Computed values

DFT-r2SCAN gives Bi6VO12 (R-3, rhombohedral) a bulk modulus (K) of 86 GPa. SOGGA predicts that a neutral Ni-on-As antisite in NiSbAs (Pmn21) (24-atom cell, from the pure elements) (remark: doubtful: it includes the strain energy of another functional's geometry) has a defect formation energy of 1.80 eV. DFT-r2SCAN gives Nb6FeRu (I4/mmm, tetragonal) an electron occupation of the 4d subshell per niobium atom of 4.2, a band center ε_4d − E_F of occupied Nb states of -2.15 eV, an electron occupation of the 3d subshell per iron atom of 6.7, a band center ε_3d − E_F of occupied Fe states of -2.36 eV, an electron occupation of the 4d subshell per ruthenium atom of 7.2 and a band center ε_4d − E_F of occupied Ru states of -3.04 eV. DFT-r2SCAN predicts that Ti2Co2Pt (P4/mbm) has a magnitude of C_Q(Co) of 21.6 MHz and a position of the highest-frequency peak in the cobalt NQR spectrum of 4.62 MHz.